First-principles data

With r2SCAN, we obtain for Cu2AuGe in P63/mmc a volume of the unit cell of 120.7 Å³, a number of formula units Z of 2 and a volume per atom of 15.09 Å³.

Calculations on Na2CaPbCl6 in R3, No. 146 with vdW-DF3-opt1 yield a cell volume (hexagonal axes) of 798.6 Å³ and a number of atoms in the cell of 30.

Calculations on Mg2ZnCdW4O16 in C2 with MACE-MPA-0 (machine-learned potential) yield a volume of the conventional unit cell (48 atoms) of 576.1 Å³.

Calculations on SnZrO3 in Amm2 with vdW-DF yield a cell volume (Z = 2) of 154.6 Å³.

Calculations on Lu4As2Te3 in Immm, No. 71 with r2SCAN yield a unit cell volume of 508.1 Å³, a number of atoms in the cell of 18 and a volume per atom of 28.23 Å³.

With r2SCAN, we obtain for ScTi4N4 in I4/m, No. 87 a unit cell volume (Z = 2) of 196.7 Å³ and a volume per atom of 10.93 Å³.

With rVV10, we obtain for BiGaSnTe in R3m, No. 160 a unit cell volume (hexagonal axes) of 426.0 Å³ and a number of atoms in the cell of 12.

Calculations on Pr2Zn17 in R-3m with PBE yield a volume of the conventional unit cell (hexagonal axes, 57 atoms) of 946.8 Å³.

With vdW-DF2, we obtain for SnMgSe2 in P63mc, No. 186 a volume of the conventional unit cell (8 atoms) of 252.2 Å³.

Calculations on TaBr4F6 in P21/c, No. 14 with r2SCAN+rVV10 yield a unit cell volume (22 atoms) of 435.8 Å³.

With PBE, we obtain for V2Ni4Pt3Sn in C2/m, No. 12 a volume of the unit cell (20 atoms) of 274.6 Å³.

With optB88-vdW, we obtain for Rb2AgInBr4 in P2/m, No. 10 a unit-cell volume of 281.7 Å³ and a number of formula units Z of 1.

With optB86b-vdW, we obtain for Ga2Al3Ge3Te4 in Pmn21, No. 31 a volume of the unit cell of 673.9 Å³ and a number of atoms in the cell of 24.

Calculations on ordered Ba1.5Sr0.5Zn in P4mm, No. 99 with r2SCAN+rVV10 yield a unit cell volume of 246.4 Å³ and a number of atoms in the cell of 6.

With r2SCAN+rVV10, we obtain for TmAgTe2 in P3m1 a unit cell volume of 122.2 Å³, a number of atoms in the cell of 4 and a volume per atom of 30.56 Å³.

Calculations on GaBF4 in I-42m, No. 121 with PBEsol yield a cell volume V of 177.9 Å³ and a number of formula units Z of 2.

Calculations on Ir2Ni3Pt9Ag2 in I4/mmm, No. 139 with r2SCAN (remark: doubtful) yield a cell volume of 466.6 Å³, a number of formula units Z of 2 and a volume per atom of 14.58 Å³.

With PBE+D3, we obtain for cubic BaSnO3 in Pm-3m a unit cell volume of 71.45 Å³, a number of atoms in the cell of 5 and a volume per atom of 14.29 Å³.

Calculations on TeO2 (tellurium(IV) oxide) in I41md, No. 109 with HSE06 yield a unit cell volume of 211.1 Å³ and a number of atoms in the cell of 12.

With PBEsol, we obtain for AlB3N4 in Amm2, No. 38 a volume of the conventional unit cell (Z = 2) of 116.8 Å³.

With PET-MAD-S 1.6 (machine-learned potential), we obtain for InGaAlP3 in P3m1, No. 156 a volume of the conventional unit cell of 132.6 Å³ and a number of formula units Z of 1.

Calculations on Ga2AlP3 in Cmc21, No. 36 with BEEF-vdW yield a volume of the conventional unit cell of 503.3 Å³, a number of formula units Z of 4 and a volume per atom of 20.97 Å³.

With r2SCAN+rVV10, we obtain for Ba2PI2 in C2/m, No. 12 a volume of the unit cell (20 atoms) of 823.6 Å³ and a volume per atom of 41.18 Å³.

With r2SCAN, we obtain for Cs3AcV2O8 in P-3m1, No. 164 a unit cell volume of 291.8 Å³ and a number of formula units Z of 1.